Simulation summary

| formula | symmetry | method | volume of the unit cell [Å³] | number of atoms in the cell |
|---|---|---|---|---|
| Cd5HgS3Se3 | P3m1, #156 | r²SCAN+D3(BJ) | 322.3 | 12 |